At the DFT (r2SCAN) level, tetragonal RuHfInO₆ in No. 102 shows a maximum spin moment within an atomic sphere of 1.59 μB and an energy by which the best altermagnetic configuration is favored over the best non-altermagnetic one of -20 meV per magnetic atom.

At the r²SCAN+U level, monoclinic CoCuPbF₆ in No. 15 shows a maximum spin moment within an atomic sphere of 2.62 μB.

According to DFT (r2SCAN), orthorhombic Ir₆Rh₅Fe in No. 71 has a maximum spin moment within an atomic sphere of 3.24 μB.

According to r²SCAN+U, orthorhombic VIn₂O₅ in No. 63 has a maximum spin moment within an atomic sphere of 0.79 μB.